{"formula": "W2MoSi6", "sg": "C2/m", "xc": "DFT (PBE)", "unit cell volume (18 atoms) [Å³]": 245.3}